triclinic CsPb2NpCl8 [P-1, no. 2] / r2SCAN+rVV10 shifted to the HSE06 gap / static refractive index n(0): 1.86 / ε∞: 3.45 / 589 nm refractive index: 1.91 / long-wavelength birefringence: 0.091 / optical anisotropy Δn (589 nm): 0.107 / V-number: 20
trigonal Cs2TeF6 [P-3m1, no. 164] / r2SCAN shifted to the HSE06 gap / static refractive index n(0): 1.63 / ε∞: 2.67 / 589 nm refractive index: 1.66 / long-wavelength birefringence: 0.015 / optical anisotropy Δn (589 nm): 0.011 / V-number: 33
rhombohedral Rb2LiGa3F12 [R-3m, no. 166] / r2SCAN shifted to the HSE06 gap / static refractive index n(0): 1.42 / ε∞: 2.00 / 589 nm refractive index: 1.42 / long-wavelength birefringence: 0.011 / optical anisotropy Δn (589 nm): 0.011 / V-number: 100
orthorhombic Pm2NpN4 [Pbam, no. 55] / r2SCAN shifted to the HSE06 gap / static refractive index n(0): 2.75 / ε∞: 7.56 / 589 nm refractive index: 2.94 / long-wavelength birefringence: 0.048 / optical anisotropy Δn (589 nm): 0.036 / energy at which direct absorption first reaches 1 per micrometre: 2.79 eV
triclinic TlMnFe2Cl8 [P1, no. 1] / r2SCAN+U+rVV10 shifted to the HSE06 gap / static refractive index n(0): 1.91 / ε∞: 3.66 / 589 nm refractive index: 2.00 / long-wavelength birefringence: 0.047 / optical anisotropy Δn (589 nm): 0.027 / energy at which direct absorption first reaches 1 per micrometre: 1.70 eV
C15H13F [Cc] / r2SCAN+rVV10 shifted to the HSE06 gap / static refractive index n(0): 1.80 / ε∞: 3.24 / 589 nm refractive index: 1.86 / long-wavelength birefringence: 0.165 / optical anisotropy Δn (589 nm): 0.202 / V-number: 19
orthorhombic NaBaZrF7 [Pnma, no. 62] / r2SCAN shifted to the HSE06 gap / static refractive index n(0): 1.52 / ε∞: 2.31 / 589 nm refractive index: 1.53 / long-wavelength birefringence: 0.026 / optical anisotropy Δn (589 nm): 0.027 / V-number: 89
C14H12N4O5 [P-1] / r2SCAN+rVV10 shifted to the HSE06 gap / static refractive index n(0): 2.02 / ε∞: 4.10 / 589 nm refractive index: 2.43 / long-wavelength birefringence: 0.924 / optical anisotropy Δn (589 nm): 1.601 / energy at which direct absorption first reaches 1 per micrometre: 2.34 eV
PbMnH2Cl8 [C2/m] / r2SCAN+U+rVV10 shifted to the HSE06 gap / static refractive index n(0): 2.08 / ε∞: 4.33 / 589 nm refractive index: 2.30 / long-wavelength birefringence: 0.190 / optical anisotropy Δn (589 nm): 0.263 / energy at which direct absorption first reaches 1 per micrometre: 1.83 eV
rhombohedral RbNa2InF6 [R3, no. 146] / r2SCAN shifted to the HSE06 gap / static refractive index n(0): 1.40 / ε∞: 1.95 / 589 nm refractive index: 1.40 / long-wavelength birefringence: 0.003 / optical anisotropy Δn (589 nm): 0.004 / V-number: 85
monoclinic LaTeO4F [C2/m, no. 12] / r2SCAN shifted to the HSE06 gap / static refractive index n(0): 1.70 / ε∞: 2.90 / 589 nm refractive index: 1.73 / long-wavelength birefringence: 0.073 / optical anisotropy Δn (589 nm): 0.079 / V-number: 37